According to PBEsol, BaFSe2Y (P4/mmm, tetragonal) (biaxial ε_∥ = -2%, (001) plane) has a frequency of the lowest Γ-point optical mode (negative values denote imaginary frequencies) of 37.39 1/cm, a mean high-frequency relative permittivity of 5.928, a polarization-averaged long-wavelength refractive index of 2.435 and a signed birefringence (n_ε − n_ω) of -0.403.
At the PBEsol level, AlCuV (P4/nmm, tetragonal) shows a c33 of 239.2 GPa, a c44 of 101.8 GPa, a Drude ħω_p (rms average over x, y and z) of 4.488 eV, a basal-plane Drude plasma energy ħω_p of 5.314 eV, a c-axis Drude plasma frequency of 1.989 eV and a direction-averaged ρλ of 11.25 10⁻¹⁶ Ω m².
According to LDA, CrFeSi2 (Fm-3m) has a D(E) averaged from about 0.4 eV below to about 0.4 eV above E_F of 1.217 states/eV per atom and a largest local spin magnetic moment μ_spin of 0.000 μB.
According to r²SCAN, Ba3Sn2Zn4 (C2/m, monoclinic) has a (ρλ)_max (worst transport axis) of 77.4 ×10⁻¹⁶ Ω m² and a charge-current spin polarization P_j of -4 %.